LDA run on MgSc2ZrO in P4/mmm finished: theoretical band gap = 0.0 eV